Simulation summary

Crystal	Space group	Functional	Remark	Result
Ga3InSe4	P3m1	PET-OMat-S+D3(BJ) (machine-learned potential)	-	unit cell volume 205.2 Å³; number of formula units Z 1; volume per atom 25.65 Å³
Ca6Se3S2	C2/m	DFT (r2SCAN)	-	unit cell volume 589.6 Å³; number of formula units Z 2
LiBC2	Cmcm	DFT (r2SCAN)	-	unit cell volume (Z = 8) 262.1 Å³
CoAsP	P2_1/c	DFT (r2SCAN)	-	unit cell volume (Z = 4) 169.4 Å³
W3Y2O12	C2/c	r2SCAN0	-	unit cell volume 1112 Å³; number of formula units Z 4
Al2GaInSb4	Cm	DFT-PBE	-	unit cell volume 505.4 Å³; number of formula units Z 2
Sn3Ta2S6Se4	P3m1	rev-vdW-DF2	-	unit cell volume 339.3 Å³; number of atoms in the cell 15
RhTi7	Immm	DFT (r2SCAN)	-	unit cell volume 264.3 Å³; number of atoms in the cell 16; volume per atom 16.52 Å³
ZnBaSi	P6_3/mmc	MACE-MPA-0 (machine-learned potential)	-	unit cell volume (6 atoms) 164.5 Å³
InGeS3	C2/m	PET-OMat-S+D3(BJ) (machine-learned potential)	-	unit cell volume 446.6 Å³; number of atoms in the cell 20
CdScSi	P-6m2	DFT (LDA)	-	unit cell volume (6 atoms) 106.5 Å³
NaMnP	P4/nmm	DFT-PBE	-	unit cell volume 108.1 Å³; number of formula units Z 2
CrKO2	Cmcm	MACE-MPA-0 (machine-learned potential)	-	unit cell volume (16 atoms) 204.3 Å³
Al6PdZr2	P-3m1	DFT (r2SCAN)	-	unit cell volume (9 atoms) 154.1 Å³
Ti2TaVGe4Si4	C222	PET-OMat-S (machine-learned potential)	-	unit cell volume 358.4 Å³; number of atoms in the cell 24
VHfCo4Si4	Cmmm	RPBE	doubtful	unit cell volume (20 atoms) 267.1 Å³; volume per atom 13.35 Å³
Zr2CO2	C2/m	r2SCAN+rVV10	-	unit cell volume (30 atoms) 378.9 Å³; volume per atom 12.63 Å³
ZnPt3Y2	R-3m	hybrid DFT (HSE06)	-	unit cell volume (hexagonal axes) 331.9 Å³; number of atoms in the cell 18; volume per atom 18.44 Å³
Ga2Pd8P	C2/m	DFT (r2SCAN)	-	unit cell volume 326.5 Å³; number of atoms in the cell 22; volume per atom 14.84 Å³
MnP4O11	Cmme	r2SCAN+U+rVV10	-	unit cell volume (Z = 4) 965.1 Å³
Au2PdSm	Pmn2_1	DFT (r2SCAN)	-	unit cell volume (8 atoms) 156.2 Å³
Co4ZrSc	F-43m	SevenNet-0 (machine-learned potential)	-	unit cell volume (Z = 4) 325.9 Å³
scheelite HfGeO4	-	r2SCAN+rVV10	-	unit cell volume 246.2 Å³; number of atoms in the cell 24; volume per atom 10.26 Å³
K2O	Pnma	DFT-PBEsol	-	unit cell volume (Z = 4) 236.2 Å³; volume per atom 19.68 Å³